r2SCAN predicts that Y4Ga2Te (space group I-42d, #122) has a CIELAB lightness L* of 70, a redness (a*) of 1, a b* of 2 and a C*_ab of 3.

r2SCAN predicts that RuTeSe (space group P213, #198) has a lattice vibrational free energy at 50 K of 34 meV/atom, a lattice vibrational free energy at 100 K of 31 meV/atom, a lattice vibrational free energy at 200 K of 16 meV/atom, a lattice vibrational free energy at 298 K of -11 meV/atom, a lattice vibrational free energy at 600 K of -134 meV/atom and a lattice vibrational free energy at 1000 K of -357 meV/atom.

r2SCAN + SOC predicts that layered perovskite BaLa2In2O7 has a SOC-induced valence-band spin splitting of 0.00 meV, a linear spin-splitting coefficient for holes of 0.00 eV Å, a conduction-band spin splitting of 0.00 meV and a spin-splitting parameter α of the conduction band of 0.00 eV Å.

HSEsol, of the electrons alone, at long wavelengths predicts that ordered MgTe0.8S0.2 (space group I-4m2, #119) has a birefringence δ of 0.015 and an optical index n of 2.208.

HSE06 predicts that a neutral Zr antisite on the Al site (ZrAl) in ScZrTiAl (space group P4/nmm, #129) (32-atom host supercell, chemical potentials taken from the elemental phases) (remark: doubtful: it includes the strain energy of another functional's geometry) has a defect formation enthalpy ΔH_f of 1.72 eV.

r2SCAN gives a (11-21)-oriented surface of Sc2NiSi3 (space group P6/mmm, #191) (nonmagnetic calculation) a surface formation energy of 1.54 J/m2.

r2SCAN+rVV10 predicts that C12H7CuN6O2 (space group P21, #4) has an average electron effective mass of 11.00 mₑ.

r2SCAN+U gives Bi2MnGaO6 (space group P1) a hole effective mass m_h* at 8° from the (001) normal of 0.79 mₑ, a m* of holes at 11° from the a-axis of 3.2 mₑ and a m_h* (8° from b) of 4.1 mₑ.

r2SCAN+U gives TlFeBr2F (space group P4/mmm, #123) a distance between the nearest iron and fluorine atoms of 1.97 Å, a distance between the nearest iron and bromine atoms of 2.73 Å and a distance between the nearest thallium and bromine atoms of 3.37 Å.

r2SCAN+rVV10 predicts that CuMnInSe3 (space group Cm) has an absolute value of eQV_zz/h at the manganese nucleus of 9.62 MHz, a highest nuclear quadrupole resonance frequency of manganese of 2.63 MHz, a principal EFG component V_zz at the In site of -4.69 ×10²¹ V/m², a η_Q(In) of 0.71, an absolute value of eQV_zz/h at the indium nucleus of 87.5 MHz and a highest nuclear quadrupole resonance frequency of indium of 14.0 MHz.

r2SCAN predicts that Nb4Cr5MnFe2 (space group Amm2, #38) has a plasma frequency ω_p of 1.93 eV, a root mean square (RMS) electron velocity on the Fermi surface of 1.49 ×10⁵ m/s, a ρ_0λ product of 22.1 ×10⁻¹⁶ Ω m², a smallest intraband plasma frequency of 1.58 eV, a maximum Drude plasma frequency of 2.18 eV and a resistivity scaling figure of merit ρλ for the best axis of 19.0 ×10⁻¹⁶ Ω m².

r2SCAN+D3 gives amorphous As47Se53 (remark: a learned potential made the glass) a formation energy per atom (ΔE_f) of -0.00852 eV atom⁻¹.